First-principles data

DFT-r2SCAN predicts that BaCd(CO$_3$)F$_2$ (P6$_3$/mmc, no. 194) has a unit cell volume of 212.6 Å³, a number of atoms in the cell of 16 and a volume per atom of 13.29 Å³.

DFT-PBEsol predicts that Na$_3$AsSe$_3$ (P2$_1$3, no. 198) has a volume of the conventional unit cell of 683.1 Å³ and a number of formula units Z of 4.